DFT results

- PdGe/SiGe (110) contact: r²SCAN γ_int 0.96 J/m2